First-principles data

HSE06 predicts that a fluorine atom occupying an oxygen site (F<sub>O</sub>) in glassy Hf<sub>18.18</sub>Si<sub>18.18</sub>N<sub>18.18</sub>O<sub>45.45</sub> (average over sites) (remark: this method failed its lab check in oxides; a learned potential made the glass) has a (0/-) thermodynamic transition level above the valence band edge of 3.37 eV, a (0/-) thermodynamic transition level below the conduction band edge of 1.01 eV, a (+/-) thermodynamic transition level above the valence band edge of 3.54 eV and a (+/-) thermodynamic transition level below the conduction band edge of 0.85 eV.
HSE06 predicts that a Tb-for-Cu substitution in CuBSeS (No. 9) (remark: further charges may be stable; 4f levels left out) has a (2+/0) thermodynamic transition level above the valence band edge of 1.42 eV and a (2+/0) thermodynamic transition level below the conduction band edge of 0.95 eV.
HSE06 gives a ruthenium atom occupying an aluminum site (Ru<sub>Al</sub>) in glassy Al<sub>25</sub>Hf<sub>12.5</sub>O<sub>62.5</sub> (average over sites) (remark: this method failed its lab check; a learned potential made the glass) a (0/-) thermodynamic transition level above the valence band edge of 3.55 eV and a (0/-) thermodynamic transition level below the conduction band edge of 2.18 eV.
HSE06 predicts that an arsenic atom occupying a sulfur lattice site (As<sub>S</sub>) in AgPS (Pnma, no. 62) has a (+/0) thermodynamic transition level above the valence band edge of 0.10 eV, a (+/0) thermodynamic transition level below the conduction band edge of 0.79 eV, a (0/-) thermodynamic transition level above the valence band edge of 0.74 eV and a (0/-) thermodynamic transition level below the conduction band edge of 0.15 eV.
HSE06 gives a native sulfur interstitial (S<sub>i</sub>) in emplectite (BiCuS<sub>2</sub>) (remark: further charges may be stable) a (0/2-) thermodynamic transition level above the valence band edge of 1.27 eV and a (0/2-) thermodynamic transition level below the conduction band edge of 0.03 eV.
DD-RSH-CAM predicts that Al on Hf's site in HfAs2O7 (P21/c) (remark: further charges may be stable) has a (0/-) thermodynamic transition level above the valence band edge of 2.81 eV and a (0/-) thermodynamic transition level below the conduction band edge of 6.06 eV.
HSE06 gives Er on Hg's site in HgCd2S3 (Cc) (remark: 4f levels left out) a (+/0) thermodynamic transition level above the valence band edge of 1.51 eV and a (+/0) thermodynamic transition level below the conduction band edge of 0.01 eV.
HSE06 predicts that a magnesium atom occupying an aluminum lattice site (Mg<sub>Al</sub>) in ordered In<sub>0.75</sub>Al<sub>0.25</sub>Sb (P-43m, no. 215) has a (0/-) thermodynamic transition level above the valence band edge of 0.02 eV and a (0/-) thermodynamic transition level below the conduction band edge of 0.81 eV.
HSE06 gives a missing indium atom (v<sub>In</sub>) in indium titanium oxide (In<sub>2</sub>TiO<sub>5</sub>) (Pnma, no. 62) (Wyckoff site 4c, atomic coordinates 0.1, 0.25, 0.08) (remark: further charges may be stable) a (-/3-) thermodynamic transition level above the valence band edge of 1.92 eV and a (-/3-) thermodynamic transition level below the conduction band edge of 1.77 eV.
r2SCAN+rVV10 with HSE06 band edges predicts that a native selenium interstitial (Se<sub>i</sub>) in ordered Mg<sub>0.25</sub>Cd<sub>0.75</sub>Se (P-43m, no. 215) has a (2+/+) thermodynamic transition level above the valence band edge of 0.04 eV, a (2+/+) thermodynamic transition level below the conduction band edge of 2.00 eV, a (+/0) thermodynamic transition level above the valence band edge of 0.42 eV and a (+/0) thermodynamic transition level below the conduction band edge of 1.62 eV.
HSE06 predicts that a missing silver atom (v<sub>Ag</sub>) in silver indium telluride (AgInTe<sub>2</sub>) (I-42d, no. 122) has a (0/-) thermodynamic transition level above the valence band edge of 0.03 eV and a (0/-) thermodynamic transition level below the conduction band edge of 0.96 eV.
r2SCAN with HSE06 band edges gives a zirconium-on-calcium antisite defect (Zr<sub>Ca</sub>) in orthorhombic CaZrO<sub>3</sub> (Pnma, no. 62) (remark: further charges may be stable) a (2+/+) thermodynamic transition level above the valence band edge of 4.92 eV and a (2+/+) thermodynamic transition level below the conduction band edge of 0.72 eV.
PBE0 gives a hydrogen interstitial defect complexed with a missing hafnium atom (H<sub>i</sub>–v<sub>Hf</sub>) in ordered Hf<sub>0.5</sub>Zr<sub>0.5</sub>O<sub>2</sub> (Pc, no. 7) (ordered alloy structure) (remark: the host may rearrange around v_Hf–H_i(0)) a (0/-) thermodynamic transition level above the valence band edge of 2.02 eV.
r2SCAN gives a hydrogen interstitial defect complexed with a hydrogen interstitial defect (H<sub>i</sub>–H<sub>i</sub>) in calcium fluoride (CaF<sub>2</sub>) (Fm-3m, no. 225) a (2+/0) thermodynamic transition level above the valence band edge of 2.70 eV and a (0/2-) thermodynamic transition level above the valence band edge of 6.87 eV.
r2SCAN with HSE06 band edges gives an aluminum atom occupying a tin lattice site (Al<sub>Sn</sub>) in chalcopyrite MgSnP<sub>2</sub> a (0/-) thermodynamic transition level above the valence band edge of 0.05 eV and a (0/-) thermodynamic transition level below the conduction band edge of 2.04 eV.
HSE06 gives N on O's site in Bi2MgO4 (C2/m) (site 4i at 0.17 0 0.81) a (3+/2+) thermodynamic transition level above the valence band edge of 1.22 eV and a (3+/2+) thermodynamic transition level below the conduction band edge of 2.01 eV.
r2SCAN with HSE06 band edges predicts that a missing sulfur atom (v<sub>S</sub>) in Na<sub>2</sub>S<sub>2</sub>O<sub>3</sub> (P2<sub>1</sub>/c, no. 14) (Wyckoff position 4e at (0.29, 0.1, 0.48)) has a (+/0) thermodynamic transition level above the valence band edge of 0.92 eV, a (+/0) thermodynamic transition level below the conduction band edge of 4.77 eV, a (0/-) thermodynamic transition level above the valence band edge of 4.32 eV, a (0/-) thermodynamic transition level below the conduction band edge of 1.37 eV, a (-/2-) thermodynamic transition level above the valence band edge of 4.39 eV and a (-/2-) thermodynamic transition level below the conduction band edge of 1.29 eV.
HSE06 predicts that a gallium atom occupying a titanium lattice site (Ga<sub>Ti</sub>) in KTP-type RbTiO(PO<sub>4</sub>) (Wyckoff position 4a (0.25, 0.76, 0.82)) has a (+/0) thermodynamic transition level above the valence band edge of 1.13 eV, a (+/0) thermodynamic transition level below the conduction band edge of 3.66 eV, a (0/-) thermodynamic transition level above the valence band edge of 1.29 eV and a (0/-) thermodynamic transition level below the conduction band edge of 3.50 eV.
HSE06 gives Sr on Zr's site next to Ti on Zr's site in monoclinic ZrO2 (P21/c) a (2-/3-) thermodynamic transition level above the valence band edge of 4.35 eV and a (2-/3-) thermodynamic transition level below the conduction band edge of 0.86 eV.
r2SCAN with HSE06 band edges predicts that Cl on S's site in SrMg2S3 (P-3m1) (site 1b at 0 0 0.5) has a (+/0) thermodynamic transition level above the valence band edge of 3.50 eV and a (+/0) thermodynamic transition level below the conduction band edge of 0.03 eV.
r2SCAN with HSE06 band edges predicts that a missing zinc atom (v<sub>Zn</sub>) in MgZn<sub>2</sub>(AsO<sub>4</sub>)<sub>2</sub> (P2<sub>1</sub>/c, no. 14) (remark: further charges may be stable) has a (2+/+) thermodynamic transition level above the valence band edge of 0.92 eV, a (2+/+) thermodynamic transition level below the conduction band edge of 3.97 eV, a (+/0) thermodynamic transition level above the valence band edge of 1.03 eV, a (+/0) thermodynamic transition level below the conduction band edge of 3.86 eV, a (-/2-) thermodynamic transition level above the valence band edge of 2.32 eV and a (-/2-) thermodynamic transition level below the conduction band edge of 2.57 eV.
HSE06 predicts that a missing cadmium atom (v<sub>Cd</sub>) in cadmium zinc sulfide (Cd<sub>2</sub>ZnS<sub>3</sub>) (Imm2, no. 44) (remark: further charges may be stable) has a (2+/0) thermodynamic transition level above the valence band edge of 0.82 eV, a (2+/0) thermodynamic transition level below the conduction band edge of 1.55 eV, a (0/2-) thermodynamic transition level above the valence band edge of 1.03 eV and a (0/2-) thermodynamic transition level below the conduction band edge of 1.34 eV.
HSE06 predicts that a hydrogen interstitial defect complexed with a lithium atom occupying a zinc lattice site (H<sub>i</sub>–Li<sub>Zn</sub>) in zinc selenide (ZnSe) has a (0/2-) thermodynamic transition level above the valence band edge of 2.28 eV and a (0/2-) thermodynamic transition level below the conduction band edge of 0.14 eV.
r2SCAN+rVV10 with HSE06 band edges gives a magnesium atom occupying a lanthanum lattice site (Mg<sub>La</sub>) in La<sub>3</sub>SbS<sub>6</sub> (Cmc2<sub>1</sub>, no. 36) (site 8b, x/a = 0.19, y/b = 0.4, z/c = 0.08) (remark: further charges may be stable) a (0/-) thermodynamic transition level above the valence band edge of 0.63 eV and a (0/-) thermodynamic transition level below the conduction band edge of 1.35 eV.
r2SCAN+rVV10 with HSE06 band edges gives a selenium-on-bromine antisite defect (Se<sub>Br</sub>) in Ba<sub>3</sub>InSe<sub>4</sub>Br (I4/mcm, no. 140) a (3+/+) thermodynamic transition level above the valence band edge of 0.23 eV, a (3+/+) thermodynamic transition level below the conduction band edge of 2.91 eV, a (0/-) thermodynamic transition level above the valence band edge of 0.74 eV and a (0/-) thermodynamic transition level below the conduction band edge of 2.41 eV.
DD-RSH-CAM predicts that a missing oxygen atom (v<sub>O</sub>) in scandium gallium oxide (Sc<sub>3</sub>Ga<sub>5</sub>O<sub>12</sub>) (Ia-3d, no. 230) (remark: further charges may be stable) has a (2+/0) thermodynamic transition level above the valence band edge of 3.97 eV and a (2+/0) thermodynamic transition level below the conduction band edge of 2.78 eV.
PBE0 gives a hydrogen interstitial defect (H<sub>i</sub>) in aluminum nitride (AlN) a (+/-) thermodynamic transition level above the valence band edge of 3.61 eV.
r2SCAN with HSE06 band edges predicts that a fluorine atom occupying a selenium lattice site (F<sub>Se</sub>) in Ag<sub>2</sub>MgSiSe<sub>3</sub>S (Cm, no. 8) (site 4b, x/a = 0.11, y/b = 0.23, z/c = 0.71) has a (+/-) thermodynamic transition level above the valence band edge of 1.48 eV and a (+/-) thermodynamic transition level below the conduction band edge of 0.42 eV.
HSE06 gives a silicon atom occupying a gallium lattice site (Si<sub>Ga</sub>) in copper scandium gallium oxide (Cu<sub>2</sub>ScGaO<sub>4</sub>) (P-3m1, no. 164) a (+/0) thermodynamic transition level above the valence band edge of 2.46 eV and a (+/0) thermodynamic transition level below the conduction band edge of 0.06 eV.
r2SCAN+rVV10 with HSE06 band edges gives a nitrogen atom occupying a sulfur lattice site (N<sub>S</sub>) in rubidium yttrium sulfide (RbYS<sub>2</sub>) (R-3m, no. 166) a (0/-) thermodynamic transition level above the valence band edge of 0.93 eV and a (0/-) thermodynamic transition level below the conduction band edge of 2.33 eV.
HSE06 predicts that a missing tellurium atom (v<sub>Te</sub>) in HgCd<sub>2</sub>Te<sub>2</sub>Se (Cmc2<sub>1</sub>, no. 36) (remark: further charges may be stable) has a (2+/0) thermodynamic transition level above the valence band edge of 0.72 eV and a (2+/0) thermodynamic transition level below the conduction band edge of 0.29 eV.
r2SCAN with HSE06 band edges gives a missing magnesium atom (v<sub>Mg</sub>) in magnesium scandium gallium oxide (MgScGaO<sub>4</sub>) (Imma, no. 74) (remark: further charges may be stable) a (2+/0) thermodynamic transition level above the valence band edge of 0.59 eV, a (2+/0) thermodynamic transition level below the conduction band edge of 4.19 eV, a (-/2-) thermodynamic transition level above the valence band edge of 1.99 eV and a (-/2-) thermodynamic transition level below the conduction band edge of 2.79 eV.